MACE-MPA-0 (machine-learned potential) gives ZrPdCuIn (P4₂/mmc, #131) an average volume per atom of 17.6 Å3/atom. r2SCAN gives Ru₄NiAl₅ (C2/m, #12) an average volume per atom of 13.0 Å3/atom. r²SCANh gives Ta₂V₄O₉ (P-3c1, #165) an average volume per atom of 11.1 Å3/atom. r2SCAN predicts that Sr4Pt3Ge (Pmm2) has an average volume per atom of 27.7 Å3/atom.